{"compound": "AlGaN (Al content 93.75%)/InAlN (In content 6.25%) interface (substrate: Al0.25Ga0.75N(10−10))", "method": "HSE06 + SOC", "CBO (In0.0625Al0.9375N − Al0.9375Ga0.0625N) [eV]": -0.261, "calculated band gap of Al0.9375Ga0.0625N [eV]": 5.09, "calculated band gap of In0.0625Al0.9375N [eV]": 4.63}
{"compound": "SrZr0.75Sn0.25O3/Ba0.5Ca0.5Zr0.25Hf0.75O3 interface (substrate: SrZr0.75Sn0.25O3(001))", "method": "a dielectric-dependent hybrid + SOC", "remark": "this method failed a lab check: barrier for electrons", "CBO (Ba0.5Ca0.5Zr0.25Hf0.75O3 − SrZr0.75Sn0.25O3) [eV]": -0.304}
{"compound": "ZnTe/Hg0.25Zn0.75S0.0625Se0.0625Te0.875 on ZnTe(001)", "method": "HSE06 + SOC", "CBO (Hg0.25Zn0.75S0.0625Se0.0625Te0.875 − ZnTe) [eV]": -0.673, "VBO (ZnTe − Hg0.25Zn0.75S0.0625Se0.0625Te0.875) [eV]": -0.116, "calculated band gap of ZnTe [eV]": 1.989, "calculated band gap of Hg0.25Zn0.75S0.0625Se0.0625Te0.875 [eV]": 1.200}
{"compound": "β-Al1.25In0.5Ga0.25O3/β-Ga2O3 interface (substrate: β-Al0.5In0.25Ga1.25O3(010))", "method": "a dielectric-dependent hybrid + SOC", "CBO (β-Ga2O3 − β-Al1.25In0.5Ga0.25O3) [eV]": -0.449, "calculated band gap of β-Al1.25In0.5Ga0.25O3 [eV]": 5.577, "calculated band gap of β-Ga2O3 [eV]": 4.993}
{"compound": "YAl0.5Sc0.5O3/SrGeO3 on SrTiO3(001)", "method": "a dielectric-dependent hybrid + SOC", "remark": "this method failed a lab check: barrier for electrons", "CBO (SrGeO3 − YAl0.5Sc0.5O3) [eV]": -4.436}
{"compound": "AlGaAs (Al content 62.5%)/AlAsP (P content 6.25%) interface (substrate: GaAs(110))", "method": "HSE06 + SOC", "CBO (AlAs0.9375P0.0625 − Al0.625Ga0.375As) [eV]": -0.225, "VBO (Al0.625Ga0.375As − AlAs0.9375P0.0625) [eV]": 0.259, "calculated band gap of Al0.625Ga0.375As [eV]": 1.952, "calculated band gap of AlAs0.9375P0.0625 [eV]": 1.986}
{"compound": "AgTaO3/SrSnO3 interface (substrate: SrHf0.5Ge0.5O3(001))", "method": "a dielectric-dependent hybrid + SOC", "remark": "this method failed a lab check: barrier for electrons", "CBO (SrSnO3 − AgTaO3) [eV]": 0.0539}
{"compound": "K0.5Ag0.5TaO3/Ca0.5Pb0.5Sn0.25Ti0.75O3 interface (substrate: KTaO3(001))", "method": "a dielectric-dependent hybrid + SOC", "remark": "this method failed a lab check: barrier for electrons", "CBO (Ca0.5Pb0.5Sn0.25Ti0.75O3 − K0.5Ag0.5TaO3) [eV]": -0.124}
{"compound": "BaTiO3/K0.5Na0.5SbO3 interface (substrate: SrTiO3(001))", "method": "a dielectric-dependent hybrid + SOC", "remark": "this method failed a lab check: barrier for electrons", "CBO (K0.5Na0.5SbO3 − BaTiO3) [eV]": -1.590}
{"compound": "InGaAs (In content 75%)/InAlAs (In content 87.5%) interface (substrate: GaSb(001))", "method": "HSE06 + SOC", "CBO (In0.875Al0.125As − In0.75Ga0.25As) [eV]": 0.156, "VBO (In0.75Ga0.25As − In0.875Al0.125As) [eV]": 0.098, "calculated band gap of In0.75Ga0.25As [eV]": 0.194, "calculated band gap of In0.875Al0.125As [eV]": 0.448}
{"compound": "PbZrO3/SrHfO3 interface (substrate: SrHfO3(001))", "method": "a dielectric-dependent hybrid + SOC", "remark": "this method failed a lab check: barrier for electrons", "CBO (SrHfO3 − PbZrO3) [eV]": 1.557}
{"compound": "Zn0.5625Mg0.4375S0.8125Te0.1875/Ge on Ge(110)", "method": "HSE06 + SOC", "remark": "this method failed a lab check: barrier for electrons", "CBO (Ge − Zn0.5625Mg0.4375S0.8125Te0.1875) [eV]": -0.141}